HSE06+SOC gives holes in rhombohedral ZrSrN2 in R-3m a maximum S²σ/τ at 300 K of 6.4 ×10¹⁰ W/(m K² s), a maximum S²σ/τ at 600 K of 30 ×10¹⁰ W/(m K² s) and a maximum S²σ/τ at 900 K of 65 ×10¹⁰ W/(m K² s).
r2SCAN+rVV10 gives a-Nb0.62Ti0.2Al0.11Si0.07O2.25 (remark: a learned potential made the glass) an average Al Born effective charge Z* of 3.50 e, an average Nb Born effective charge Z* of 6.05 e, an average O Born effective charge Z* of -2.42 e, an average Si Born effective charge Z* of 4.08 e and an average Ti Born effective charge Z* of 5.11 e.
r2SCAN meta-GGA gives cubic Cu7CaO12(100) surface in Im-3 a γ_surf of 1.3 J m-2.
r2SCAN+SOC predicts that conduction electrons in tetragonal InAgGeTe4 in I-4 (remark: The undoped crystal's own electrons and holes change the coefficient by 10 μV/K or more up to 10¹⁹ per cm³ at 900 K, and the second set's often at heavier doping and lower temperature too. Those values hang on the gap, and on giving electrons and holes the same relaxation time. r2SCAN usually makes a gap too narrow. HSE06 gives these bands a gap of 1.10 eV) has a maximum S²σ/τ at 300 K for abs(S) ≥ 100 μV/K of 7.5 ×10¹⁰ W/(m K² s).
r2SCAN+rVV10 predicts that tetragonal SrBaS2 in P4/mmm has a B0 of 50 GPa.
MACE-MPA-0 (machine-learned potential) gives rhombohedral CrGeF6 in R-3 (remark: doubtful: this method may have relaxed the cell to another structure than the given one) a minimum optical phonon frequency ω_min at the Γ point (imaginary modes negative) of 55.57 cm-1.
r2SCAN with HSE06 band edges gives Ti_i in rutile titanium(IV) oxide (under the most favorable growth conditions for the defect) (remark: further charges may be stable) a defect formation energy ΔHD,q (q = +4, EF = EV) of -10.19 eV, a defect formation energy ΔHD,q (q = +3, EF = EV) of -7.47 eV and a defect formation energy ΔHD,q (q = +2, EF = EV) of -4.69 eV.
r2SCAN meta-GGA gives monoclinic InAg6MgBa2 in C2/m an imaginary part of the interband dielectric function at 3 eV of 3.7 and an imaginary part of the interband dielectric function at 5 eV of 3.8.
MACE-MPA-0+D3(BJ) (machine-learned potential) predicts that trigonal InSiS3 in P-31m (uniaxially strained by +1% along [1-100]) has a total energy per atom referenced to zero strain of 0.647 meV per atom and a uniaxial stress (+ tensile, − compressive) of 0.949 GPa.
HSE06 hybrid DFT gives Vac_Cu in stannite CdCu2GeTe4 an acceptor level (0/−) above Ev of 0.04 eV and an acceptor level (0/−) below Ec of 0.65 eV.
r2SCAN+U predicts that tetragonal Ni2MgO4 in I41/a has an average electron effective mass of 1.80 mₑ.
r2SCAN meta-GGA gives monoclinic Ba6Si2O in P21/c a hole mass along an axis tilted 23° from [101] of 1.1 mₑ, a hole effective mass along b of 3.0 mₑ and a hole mass along an axis tilted 13° from [10−1] of 3.0 mₑ.
r2SCAN+rVV10 gives orthorhombic Sn2PtLa in Cmcm an average surface energy of the equilibrium crystal shape of 1.006 J m-2, an area fraction of the dominant facet family in the Wulff shape of 49 %, a Wulff shape flatness of 1.02, an elongation of the crystal's equilibrium form of 1.2, an equilibrium crystal shape (ECS) sphericity Ψ of 0.94 and a nanoparticle formation energy (size 5 nm) of -0.756 eV atom⁻¹.
r2SCAN+U gives monoclinic Am3Cr4LuO12 in Pm a ΔHf of -3.0 eV atom⁻¹.
r2SCAN meta-GGA predicts that orthorhombic PtHo3 in Pnma has a net non-4f magnetic moment of 0.45 μB per formula unit, a magnetization excluding 4f moments of 0.048 T and a percentage spin polarisation at EF without 4f moments of 16.
r2SCAN+rVV10 gives Ba2La8Al2BiO3Te in Cmmm a total magnetic moment per atom of 0.0 μ_B/atom.
GLLB-SC gives monoclinic benzene (C6H6) (under an applied pressure of 1 GPa) (remark: doubtful) a hole effective mass (harmonic mean over directions) of 2.677 mₑ.
r2SCAN meta-GGA predicts that SrMgSF2 in P4mm has a shear modulus of 28.8 GPa, an E of 75.2 GPa, a Poisson's ratio of 0.31, a calculated density of 3.46 g/cm³, a K of 58.9 GPa and a universal anisotropy index A^U of 2.1.
r2SCAN meta-GGA gives orthorhombic RuLa3Sr in Cmmm a stiffness matrix element C11 of 39.1 GPa, a stiffness matrix element C12 of 17.6 GPa, a stiffness matrix element C13 of 20.4 GPa, a stiffness matrix element C22 of 49.1 GPa, a stiffness matrix element C23 of 20.6 GPa and a stiffness matrix element C33 of 50.9 GPa.
r2SCAN meta-GGA gives orthorhombic SnPbO4 in Cmmm a calculated band gap of 0.2 eV.
r2SCAN meta-GGA gives rhombohedral Ca4Ba in R-3m a Drude plasma energy ħΩ_p of 1.51 eV, a √⟨v_F²⟩ of 2.31 ×10⁵ m/s, a ρ0λ product of 56.3 ×10⁻¹⁶ Ω m², a lowest Drude plasma frequency of 1.50 eV, a maximum plasma energy ħω_p of 1.51 eV and a ρ × λ (best axis) of 55.7 ×10⁻¹⁶ Ω m².
r2SCAN meta-GGA predicts that tetragonal Ga3Sc2La in P4/mmm has a shear modulus of 38.3 GPa, an E of 97.8 GPa, a Poisson's ratio of 0.28, a calculated density of 5.74 g/cm³, a K of 73.0 GPa and a universal anisotropy index A^U of 2.2.
r2SCAN meta-GGA predicts that Sc2Rh5Ge in Pbam has a ratio of absorption cross-section to particle volume for a small sphere suspended in water at wavelengths of 400 to 700 nm of 11 μm²/μm³ and a ratio of absorption cross-section to particle volume for a small sphere suspended in water at wavelengths of 700 to 1350 nm of 5.8 μm²/μm³.
WC gives tetragonal Fe2MnSi in P4/mmm an electronic density of states near the Fermi level (within about 0.4 eV) of 0.899 states/eV per atom, a degree of spin polarisation around EF of -24.70 %, a maximum site-projected spin moment of 2.073 μ_B, a magnetocrystalline anisotropy energy (MAE, easy axis positive) of -0.088 meV per atom, a Ku of -1.278 MJ/m³ and an orbital moment of the most magnetic element of 0.024 μ_B.